Calculated properties

* LiAlS2 (R3m): LDA cell volume V (hexagonal axes) 200.0 Å³, number of atoms in the cell 12